Calculated properties

Calculations on CrNiO4Zn (#74) with r²SCAN+U yield a log-log slope of magnetic moment versus volume of 0.32 and a B of 192 GPa.
With TPSS, we obtain for Co2TaSi2 (I4/mmm) an electronic density of states near the Fermi level (within about 0.2 eV) of 0.451 states/eV per atom.
With r²SCAN+rVV10, we obtain for P2Ra2S6 (#12) (no spin) a calculated electronic band gap of 2.31 eV.
Calculations on CaGeSe4Zn (#82) with r²SCAN+D3(BJ)-ATM yield an electron effective mass of 2.51 mₑ.
With r²SCAN+rVV10, we obtain for AgAs2Rb5 (#194) a ΔE(VB1–VB2) of 0.00 eV.
Calculations on free holes in FSTb (#129) with r²SCAN + spin-orbit coupling yield a maximum S²σ/τ at 300 K of 7.5 ×10¹⁰ W/(m K² s), a maximum S²σ/τ at 600 K of 25 ×10¹⁰ W/(m K² s) and a maximum S²σ/τ at 900 K of 49 ×10¹⁰ W/(m K² s).
With LAK, we obtain for GeINaO6 (#149) a reciprocal of the direction-averaged inverse hole effective mass of 4.317 mₑ.
Calculations on InO6Sc2Ti (#146) (at 6 GPa) with DFT (r2SCAN) yield a volume of 11.4 Å^3/atom.
With r²SCAN+rVV10, we obtain for AsS (P212121) a 4s-projected electron count per As site in the occupied bands of 1.8, a normalized first moment of the occupied As 4s projected density of states about the VBM of -9.84 eV, a 4p-projected electron count per As site in the occupied bands of 2.8, a 3p-projected electron count per S site in the occupied bands of 4.4 and a normalized first moment of the occupied S 3p projected density of states about the VBM of -2.61 eV.
Calculations on NbTa6Ti (#38) with DFT (r2SCAN) yield a ρλ figure of merit along the worst transport axis of 5.83 ×10⁻¹⁶ Ω m².
Calculations on tantalum triselenide (#11) with HISS yield an electronic density of states near the Fermi level (within about 0.4 eV) of 0.100 states/eV per atom.
Calculations on NO3Sr2Ta (#71) with DFT (r2SCAN) (remark: has imaginary modes) yield a wavenumber of the most imaginary phonon mode of -167 cm^-1, a highest phonon frequency ω_max of 949 cm^-1 and a frequency of the highest longitudinal optical (LO) mode at the Γ point of 811 cm^-1.
With r²SCAN+rVV10, we obtain for CdHg3S4 (#121) a linear pressure coefficient of Eg of 24.3 meV/GPa, a calculated band gap volume deformation potential of -1.51 eV, a calculated derivative of the smallest direct gap with respect to ln V of -1.51 eV and a B of 62.2 GPa.
Calculations on ThCr2Si2-type BaCu2S2 with DFT (r2SCAN) yield an EFG tensor eigenvalue Vzz for Ba of -3.64 ×10²¹ V/m², a Ba quadrupolar asymmetry parameter ηQ of 0.00, a magnitude of CQ(Ba) of 20.8 MHz, a position of the highest-frequency peak in the barium NQR spectrum of 10.4 MHz, an EFG tensor eigenvalue Vzz for Cu of 0.48 ×10²¹ V/m² and a Cu quadrupolar asymmetry parameter ηQ of 0.00.
Calculations on P3Sr2 (#52) with DFT (r2SCAN) yield a nearest-neighbour P–P distance of 2.20 Å and a NN Sr–P separation of 2.99 Å.
Calculations on MnNi4Zn5 (#123) with DFT (r2SCAN) yield a formation energy from the elements of -0.21 eV atom⁻¹.
With r²SCAN+rVV10, we obtain for Mg3SSe2 (Immm) (+1% biaxial strain in the (001) plane) a calculated direct gap Eg,dir of 2.708 eV.
Calculations on Cd5SnS4Se2 (P-3m1) with DFT (r2SCAN) yield a formation energy from the elements of -0.66 eV atom⁻¹.
With hybrid DFT (HSE06), we obtain for the (103) face of yttrium(III) selenide (#70) (outermost layer Y2Se3, subsurface Y2Se3, from the bulk band edges) a CBM depth below vacuum of 3.72 eV.
With DFT (r2SCAN), we obtain for Hf3O8Ti (#121) a cohesive energy per atom with spin-orbit coupling (SOC) of 7.43 eV atom⁻¹.
Calculations on Cu8Y3Zn3 (#71) with DFT (r2SCAN) yield an ωp of 4.18 eV, a Fermi velocity vF (rms) of 4.68 ×10⁵ m/s, a bulk resistivity × electron mean free path of 14.4 ×10⁻¹⁶ Ω m², a ħω_p,min of 3.75 eV, a plasma frequency along the direction where it is highest of 4.79 eV and a ρλ product along the best axis of 11.4 ×10⁻¹⁶ Ω m².
Calculations on CoGaGe (#62) with DFT-LDA (remark: doubtful: it includes the strain energy of another functional's geometry) yield a formation energy from the elements of -0.23 eV atom⁻¹.
Calculations on C2N3Nb2W3 (#156) with PBEsol+DMFT yield a maximum dynamically screened moment of a d shell in the paramagnetic state of 0.000 Bohr magnetons, a largest instantaneous d-electron local moment of 1.617 Bohr magnetons and a mass enhancement m*/m of 1.024.
With DFT (r2SCAN), we obtain for MgCuSn (F-43m) a G of 39 GPa and a Young modulus of 100 GPa.
With hybrid DFT (HSE06), we obtain for a substitutionally disordered alloy of CuAl0.875Ga0.125Te2 (#122) a bandgap calculated with spin–orbit coupling (SOC) of 1.79 eV.
Calculations on AlS8Ti4 (#166) with hybrid DFT (HSE06) yield a maximum absolute local magnetic moment on Ti (atomic-sphere integration) of 0.95 Bohr magnetons.
With DD-RSH-CAM, we obtain for a phosphorus-for-silicon substitution in Cu2S2SeSi (#44) a trap level Et − Ev (+/0) of 0.68 eV, a trap depth Ec − Et (+/0) of 0.98 eV, a trap level Et − Ev (0/-) of 1.24 eV and a trap depth Ec − Et (0/-) of 0.42 eV.
With DFT (r2SCAN), we obtain for CuScY2 (#62) an energy width ΔE of the hyperbolic window of 0.00 eV and an average interband ε₂ between 800 and 2500 nm of 37.
Calculations on a substitutionally disordered alloy of CdGe0.875Si0.125P2 (#122) with DFT (r2SCAN) yield a mixing energy of 0.5 meV atom⁻¹, an Ω (regular solution model) of 0.018 eV per shared site, a mass per unit volume of 4.49 g/cm^3 and a relative volume deviation from Vegard's law of 0.0 %.
With DFT (r2SCAN), we obtain for IrRu4V5 (#123) a V 3d contribution to N(EF) in states per eV per V atom of 1.15, a Ru 4d contribution to N(EF) in states per eV per Ru atom of 0.51 and an Ir 5d contribution to N(EF) in states per eV per Ir atom of 0.51.
With DFT (r2SCAN), we obtain for CsGaHg2Te4 (#23) an electron effective mass of 0.25 mₑ.
With r²SCAN with HSE06 band edges, we obtain for O vacancy in BaGa2Si2O8 (C2/c) (site 8f at 0.25 0.12 0.0, in the growth that favours it most) (remark: further charges may be stable) a ΔEf(q = +1) with the Fermi energy at the VBM of -0.38 eV and a ΔEf(q = 0) with the Fermi energy at the VBM of 1.45 eV.